| Formula | Symmetry | Case | Method | Remark | Result |
|---|---|---|---|---|---|
| MgCo$_{3}$P$_{2}$ (magnesium cobalt phosphide) | C2/m | - | r2SCAN | - | calculated band gap 0.00 eV |
| PtIn$_{2}$Bi$_{2}$Se$_{2}$ (platinum indium bismuth selenide) | C2/m | - | r2SCAN+rVV10 | - | bulk modulus 56 GPa |
| intermetallic Ni$_{2}$GaAl$_{2}$ | P-3m1 | gap: HSE06, wavelength: 193, period: 100, width: 30, height: 150 | PBEsol, with independent particles | - | film's refractive index n at 193 nm 1.36; film's extinction coefficient k at 193 nm 2.31 |
| C14H28Li4O20 | P-1 | - | r2SCAN+rVV10 | - | volume 8.7 Å³/atom |
| SrTa$_{2}$N$_{4}$ (strontium tantalum nitride) | Cmcm | - | r2SCAN + spin-orbit coupling | The undoped crystal's own electrons and holes change the coefficient by 10 μV/K or more up to 10¹⁸ per cm³ at 600 K and up to 10¹⁹ at 900 K, and the second set's often at heavier doping and lower temperature too. Those values, of which some even have their sign reversed, hang on the gap, and on giving electrons and holes the same relaxation time. r2SCAN usually makes a gap too narrow. HSE06 gives these bands a gap of 1.15 eV | undoped conductivity over relaxation time (a, 300 K) 1.8e-05 ×10¹⁸ per Ω m s; undoped conductivity over relaxation time (a, 600 K) 0.028 ×10¹⁸ per Ω m s; undoped conductivity over relaxation time (a, 900 K) 0.42 ×10¹⁸ per Ω m s; undoped conductivity over relaxation time (b, 300 K) 7.4e-06 ×10¹⁸ per Ω m s; undoped conductivity over relaxation time (b, 600 K) 0.012 ×10¹⁸ per Ω m s; undoped conductivity over relaxation time (b, 900 K) 0.17 ×10¹⁸ per Ω m s |
| amorphous Fe–Co–B alloy (43 at.% Fe, 36 at.% Co and 21 at.% B) | - | - | r2SCAN | a learned potential made the glass | density 7.748 g/cm³; mean coordination 12.185; mean bond length 2.436 Å; formation energy 0.002 eV/atom |
| Rb$_{2}$Li$_{2}$PtO$_{4}$ (rubidium lithium platinum oxide) | C2/m | - | PBEsol | - | formation energy -1.35 eV/atom |
| intermetallic Y$_{3}$Sc | Cmcm | - | r2SCAN | - | states at the Fermi level 0.88 per eV per atom |
| intermetallic La$_{3}$YZn$_{3}$Ga | R3m | - | r2SCAN | - | bulk modulus 52 GPa |
| MgO (magnesium oxide) | - | Va$_{\mathrm{O}}$-N$_{\mathrm{O}}$ associate | HSE06 | - | net spin moment (charge +2) 1 μB; net spin moment (charge +1) 0 μB; net spin moment (charge 0) 1 μB; net spin moment (charge -1) 0 μB |
| intermetallic ScTi$_{5}$Ir$_{6}$ | Immm | - | r2SCAN | - | states at the Fermi level 0.86 per eV per atom |
| intermetallic Lu$_{3}$Tl | P6$_{3}$/mmc | (0001) slab | r2SCAN | on (0001), with the saddle 0.05 eV below the gas | barrier to splitting gaseous H2 in r2SCAN 0 eV |
| Pb$_{4}$Zr$_{3}$TiO$_{12}$ (lead zirconium titanium oxide) | Pm | - | r2SCAN | signs depend on the cell's orientation | piezoelectric stress coefficient (e11) -4.71 C/m²; piezoelectric stress coefficient (e12) 0.00 C/m²; piezoelectric stress coefficient (e13) 2.27 C/m²; piezoelectric stress coefficient (e15) 0.19 C/m²; piezoelectric stress coefficient (e24) 3.36 C/m²; piezoelectric stress coefficient (e26) -2.36 C/m² |
| GaAl$_{2}$Sb$_{3}$ (gallium aluminum antimonide) | I-4m2 | at p = 0.5 GPa | PBEsol | - | lowest optical phonon at the zone centre (negative if imaginary) 54.31 cm⁻¹; mean lattice thermal conductivity at 300 K 31.14 W/(m K); lattice thermal conductivity across the c axis at 300 K 32.45 W/(m K); mean lattice thermal conductivity at 300 K with a single isotope of each element 31.77 W/(m K) |
| BaInVF6 | P3m1 | - | r2SCAN+U | - | hole mass (in the ab plane) 3.4 m_e |
| Cd$_{5}$Hg$_{3}$S$_{8}$ (cadmium mercury sulfide) | P3m1 | (0001) biaxial strain, ε$_{∥}$ = -3%, ε$_{⊥}$ = 0 | PBEsol | without LO-TO splitting | highest zone-center phonon frequency 322 cm-1 |
| MgSO$_{3}$ | Pnma | - | r2SCAN shifted to the HSE06 gap | - | onset of direct absorption at 1 per μm 7.12 eV; calculated onset above band gap 0.47 eV; onset of direct absorption at 10 per μm 7.41 eV; direct absorption at 589 nm 0.00 per μm; efficiency of an ideal solar cell 0.5 μm thick by direct absorption 0.0 % |
| La$_{2}$O$_{2}$Se | P-3m1 | Va$_{\mathrm{La}}$ | r2SCAN with HSE06 band edges | - | transition level above valence band (+1/-2) 0.88 eV; transition level below conduction band (+1/-2) 2.50 eV; transition level above valence band (-2/-3) 0.99 eV; transition level below conduction band (-2/-3) 2.40 eV |
| Y$_{2}$Fe$_{3}$Si$_{5}$ (yttrium iron silicide) | P4/mnc | - | r2SCAN | - | mean Bader basin volume (Y) 14.1 Å³; mean Bader basin volume (Fe) 12.9 Å³; mean Bader basin volume (Si) 15.8 Å³ |
| K$_{4}$Li$_{2}$AlGaP$_{4}$ | I222 | at p = 6 GPa | PBEsol | - | calculated smallest direct gap 1.932 eV |
| rhombohedral KPrO$_{2}$ (10-14) covered by cubic NaF (100) | - | - | r2SCAN+rVV10 with HSE06 band edges | 4f levels left out | valence offset (film less substrate) -3.62 eV; conduction offset (film less substrate) 0.188 eV |
| VZr$_{2}$S$_{6}$ (vanadium zirconium sulfide) | P-31m | - | r2SCAN+D3(BJ) | - | lattice constant a 6.159 Å; lattice constant c 5.762 Å; density 3.735 g/cm³; mean distance to the nearest neighbour 2.444 Å; mean distance from S to its 3 nearest neighbours 2.502 Å |
| orthorhombic CuFe$_{2}$S$_{3}$ | - | - | r2SCAN | - | nearest neighbours (Fe–S) 2.26 Å; nearest neighbours (Cu–S) 2.27 Å |
| MgIn$_{4}$Al$_{2}$SiP$_{8}$ | P2 | - | r2SCAN+rVV10 | - | net magnetic moment 0.00 μB/atom |
| Ca4Nb2O9 | P21/c | O vacancy, site 4e at 0.48 0.21 0.22 | r2SCAN with HSE06 band edges | further charges may be stable | transition level above valence band (+2/+1) 3.81 eV; transition level above valence band (+1/0) 4.26 eV |
| Y2Mo4O15 | P21/c | - | r2SCAN | - | electron Frohlich coupling 4.79; electron polaron binding 300 meV; electron polaron mass 10 m_e; mean longitudinal polar phonon 59 meV |
| NaBaBSe$_{3}$ | C2/m | - | r2SCAN+rVV10 shifted to the HSE06 gap | - | onset of direct absorption at 1 per μm 3.25 eV; calculated onset above band gap 0.65 eV; onset of direct absorption at 10 per μm 3.68 eV; direct absorption at 589 nm 0.00 per μm; efficiency of an ideal solar cell 0.5 μm thick by direct absorption 2.7 % |
| Li$_{2}$SiS$_{3}$ | Cmc2$_{1}$ | - | LDA | - | volume 18.6 Å³/atom |
| C$_{6}$H$_{7}$N$_{3}$O$_{3}$ | P2$_{1}$2$_{1}$2$_{1}$ | small electron polaron | r2SCAN+rVV10 | - | trapping energy 1.36 eV; level below conduction band 2.75 eV; distortion energy 1.39 eV; hopping barrier 0.68 eV |
| PbNd3Sn3TaO14 | P21, no. 4 | - | HSE06 | 4f levels left out | calculated band gap 4.08 eV |
| DySm3Li4Te8 | R-3m | - | r2SCAN+rVV10 | 4f levels left out | energy above hull 1 meV/atom; density 5.93 g/cm³; formation energy with spin-orbit coupling -1.515 eV/atom |
| intermetallic YPd$_{5}$Al$_{7}$ | Imm2 | - | r2SCAN | - | interband ε2 (0.5 eV) 119; interband ε2 (0.75 eV) 73; interband ε2 (1 eV) 42; interband ε2 (1.25 eV) 34; interband ε2 (1.5 eV) 24; interband ε2 (2 eV) 16 |